First-principles data

[vdW-DF2] Cd8S5SeTe2 (Pmm2, no. 25), Mn(Cd) center (site 1 of 6), 1 in 16: net magnetic moment of the simulation cell (spin only) = 4.996 Bohr magnetons, maximum atom-resolved spin moment = 4.151 Bohr magnetons
[DFT (PBEsol)] SrIn2SnO6 (R3, no. 146), Rb(Sr) center, 1 in 4: net magnetic moment of the simulation cell (spin only) = 1 Bohr magnetons, maximum atom-resolved spin moment = 0.156 Bohr magnetons
[r2SCAN+D3(BJ)-ATM] Cu7IrAl8O16 (P2/m, no. 10), far pair: net magnetic moment of the simulation cell (spin only) = 4 Bohr magnetons, maximum atom-resolved spin moment = 0.859 Bohr magnetons
[DFT (PBEsol)] Cs2BaSn2Te4 (C2/m), neutral Sn vacancy, 27-atom cell (remark: doubtful): net magnetic moment of the simulation cell (spin only) = 0.498 Bohr magnetons, maximum atom-resolved spin moment = 0.175 Bohr magnetons
[DFT (r2SCAN)] GaAlS3 (R32, no. 155), Sb(S) center (site 1 of 2), 1 in 24: net magnetic moment of the simulation cell (spin only) = 1 Bohr magnetons, maximum atom-resolved spin moment = 0.249 Bohr magnetons
[DFT (PBEsol)] α-Cu3V2O8, Cl(O) center (site 2 of 4), 1 in 16 (remark: doubtful): net magnetic moment of the simulation cell (spin only) = 1.012 Bohr magnetons
[DFT (r2SCAN)] BaZrO3 (I4/mcm), Ca substituting for Zr, 12.5% Ca: net magnetic moment of the simulation cell (spin only) = 1.996 Bohr magnetons, maximum atom-resolved spin moment = 0.214 Bohr magnetons
[DFT (PBEsol)] CaV2O6 (C2/m, no. 12), Re(V) center, 25% Re: net magnetic moment of the simulation cell (spin only) = 2 Bohr magnetons, maximum atom-resolved spin moment = 0.469 Bohr magnetons
[DFT (r2SCAN)] β-FeSi2, Br(Fe) center (site 1 of 2), 6.25% Br: net magnetic moment of the simulation cell (spin only) = 1 Bohr magnetons, maximum atom-resolved spin moment = 0.643 Bohr magnetons
[DFT (r2SCAN)] Sr3Lu4O9 (R3), neutral Lu vacancy (site 4 of 4), 32-atom cell: net magnetic moment of the simulation cell (spin only) = 3 Bohr magnetons, maximum atom-resolved spin moment = 0.455 Bohr magnetons
[TM] Zr3GeO8 (Fmm2), H substituting for O (4-fold site), 1 in 16: net magnetic moment of the simulation cell (spin only) = 1 Bohr magnetons, maximum atom-resolved spin moment = 0.243 Bohr magnetons
[LDA+U] h-BN, Pb(B) center, 1 in 24: net magnetic moment of the simulation cell (spin only) = 1 Bohr magnetons, maximum atom-resolved spin moment = 0.131 Bohr magnetons
[DFT (r2SCAN)] Gd6AsO8 (Cm), far pair: net magnetic moment of the simulation cell (spin only) = 84 Bohr magnetons, maximum atom-resolved spin moment = 6.921 Bohr magnetons
[HLE16] β-HfMo2O8, vanadium on the Mo site, 1 in 8: net magnetic moment of the simulation cell (spin only) = 0.999 Bohr magnetons, maximum atom-resolved spin moment = 0.832 Bohr magnetons
[TM] Sr2OTe (Cmcm, no. 63), Sb(Te) center, 1 in 8: net magnetic moment of the simulation cell (spin only) = 1 Bohr magnetons, maximum atom-resolved spin moment = 0.256 Bohr magnetons
[DFT (r2SCAN)] Cd2HgZn3S6 (P3m1, no. 156), In(Zn) center (site 1 of 3), 1 in 12 (remark: doubtful: the moment doesn't fit the electron count, so bands are partly filled on this k-mesh): net magnetic moment of the simulation cell (spin only) = 0.556 Bohr magnetons, maximum atom-resolved spin moment = 0.089 Bohr magnetons